* iron chloride (FeCl2) in Cmc21: r2SCAN+U+rVV10 magnetic moment per formula unit 4.00 μB
* Co4TiAl3 in Im-3m: DFT-LDA total spin moment 0.00 μB per formula unit
* Sc2ZrAg in P4/mmm: r²SCAN total spin moment 0.00 μB per formula unit
* cadmium indium oxide (Cd2In2O5) in R3m: r²SCAN net magnetic moment 0.00 μB per formula unit
* Y-Co-Zn compound Y3Co2Zn in P4/mmm: PBEsol+SOC (remark: another spin order may be lower) magnetic moment 0.62 μB/formula unit
* TiFe2Cd in P4/mmm: GGA-PBEsol (remark: doubtful; another spin order may be lower) total spin moment 1.93 μB per formula unit
* Fe3Al in I4/mmm: r²SCAN total spin moment 7.39 μB per formula unit
* wurtzite InP in P63mc: r2SCAN+rVV10 net magnetic moment 0.00 μB per formula unit
* Co-Pt-Pd compound CoPt2Pd in P-1: HSE (remark: another spin order may be lower) magnetic moment 3.24 μB per formula unit
* magnesium iron palladium oxide (MgFe2PdO6) in Pna21: r2SCAN+U net moment per formula unit 0.00 μB
* scandium nickel silicide (Sc3Ni2Si3) in Cmcm: GGA-PBEsol net magnetic moment 0.00 μB per formula unit
* ReO3Cl in Immm: r2SCAN+rVV10 magnetic moment per formula unit 0.00 μB
* Pt-Ni-Pd compound Pt10NiPd in P2/m: optB86b-vdW (remark: another spin order may be lower) total magnetic moment per formula unit 0.74 Bohr magnetons
* zirconium beryllium carbide (ZrBeC) in P-6m2: r²SCAN net moment 0.00 μB/formula unit
* erbium bismuth telluride (ErBiTe3) in R3m: r2SCAN+rVV10 (remark: 4f moments left out) net magnetic moment 0.00 μB/formula unit
* hafnium zirconium nitride (Hf2ZrN4) in R-3m: GGA-PBE net moment 0.00 μB/formula unit